| Crystal | Space group | System | Functional | Remark | Result |
|---|---|---|---|---|---|
| Cs3Tb2Br9 | R-3c, No. 167 | - | r2SCAN+rVV10 | - | CBM effective mass 3.70 m0 |
| RuRhZnSn | F-43m | - | GGA-PBEsol | doubtful: differences from other cells or methods may come from unequal k-meshes, smearings or other settings | lowest ω_opt(Γ) (< 0 if imaginary) 171.8 1/cm |
| Y5In2Ge | I4/mcm, No. 140 | - | r²SCAN | - | Y 4d orbital occupancy per atom 1.9; barycentre of the filled part of the Y 4d band referenced to the Fermi energy -1.57 eV; In 5s orbital occupancy per atom 1.1; barycentre of the filled part of the In 5s band referenced to the Fermi energy -5.91 eV; In 5p orbital occupancy per atom 2.5; barycentre of the filled part of the In 5p band referenced to the Fermi energy -1.81 eV |
| chalcopyrite InAlAs2 | - | - | r²SCAN | - | mass density 4.76 g/cc; energy above the convex hull of competing phases 2 meV atom⁻¹; cohesive energy per atom 3.44 eV/atom |
| K0.5Ag0.5TaO3/BiAl0.5Sc0.5O3 on K0.5Ag0.5TaO3(001) | - | - | a dielectric-dependent hybrid with spin–orbit coupling | this method failed a lab check: barrier for electrons | CBM of BiAl0.5Sc0.5O3 relative to K0.5Ag0.5TaO3 0.047 eV |
| GdRu2P2 | I4/mmm, No. 139 | (0 0 1) slab, terminated by half a plane of Gd over P | r²SCAN | - | mean of the two principal surface stresses (tension positive) 1.3 N/m |
| TiSn2O6 | P4_2/mnm, No. 136 | - | r²SCAN | - | mass density 6.10 g/cc; energy above the convex hull of competing phases 33 meV atom⁻¹; cohesive energy per atom 5.46 eV/atom |
| Cs2Tl2NiPdSe4 | Pmn2_1, No. 31 | (2,2) superlattice | HSE06 | - | mass density 6.270 g/cc; average nearest-neighbor distance 2.793 Å; a 3.707 Å; b lattice parameter 16.45 Å; c-axis lattice parameter 10.04 Å; average distance between Pd and its 4 nearest neighbours 2.478 Å |
| AgCuInGaTe4 | I-4, No. 82 | - | HSE06 | - | calculated minimum direct band gap 1.11 eV |
| Mg2HfZrRh2Ga2 | P-4m2, No. 115 | 67% unlike-species pairs, P-4m2 ordering | r²SCAN | - | density of states within about 0.4 eV of the Fermi energy 0.504 states/eV per atom; ΔE relative to the P-4m2 ordered structure (100% unlike pairs) 49.62 meV atom⁻¹ |
| CsRbNpBr6 | P-31c | - | r2SCAN+rVV10 | - | μ0M 0.094 T |
| CdZn2Te3 | Cc, No. 9 | -0.75% (001) biaxial strain | r²SCAN | - | volume 30.3 Å3/atom |
| BaVS3 | Cc, No. 9 | (0 1 0) slab, terminated by S over Ba | r²SCAN | - | specific surface energy 0.36 J/m2 |
| YZr2Zn2 | Cmcm, No. 63 | - | r²SCAN | - | Y 4d orbital occupancy per atom 2.5; barycentre of the filled part of the Y 4d band referenced to the Fermi energy -1.82 eV; Zr 4d orbital occupancy per atom 3.3; barycentre of the filled part of the Zr 4d band referenced to the Fermi energy -1.44 eV; Zn 3d orbital occupancy per atom 9.9; barycentre of the filled part of the Zn 3d band referenced to the Fermi energy -7.28 eV |
| As2SSe2 | R-3m, No. 166 | sheet, 3-layer-thick film | PBEsol+D3(BJ) | - | cleavage energy 0.73 J/m2 |
| Ti2PtAuAl2 | P-6m2, No. 187 | - | r²SCAN | - | N(EF) with SOC 0.43 per eV per atom |